Simulation summary

At the MEAM (force field) level, hcp Y [P6_3/mmc, No. 194] shows a unit cell volume of 66.35 Å³ and a number of atoms in the cell of 2.

According to MACE-MPA-0 (machine-learned potential), InBNP [P3m1, No. 156] has a unit cell volume of 56.86 Å³ and a number of formula units Z of 1.

According to r2SCAN+rVV10, KCu2VS4 [Ama2] has a unit cell volume (Z = 4) of 685.1 Å³.

According to PET-OMat-S (machine-learned potential), SnGe2Si [Cm, No. 8] has a unit cell volume (16 atoms) of 413.0 Å³.

At the rVV10 level, LuScS2Br2 [Pmm2] shows a unit cell volume (6 atoms) of 160.8 Å³.

According to PBEsol, BaAu2SiS3Se [P1] has a unit cell volume of 193.9 Å³ and a number of atoms in the cell of 8.

At the r²SCAN level, Ag3CuF6 [P21/c] shows a unit cell volume of 268.0 Å³, a number of formula units Z of 2 and a volume per atom of 13.40 Å³.

According to AM05, AuCuCd2Pb2 [F222, No. 22] has a unit cell volume of 524.6 Å³ and a number of atoms in the cell of 24.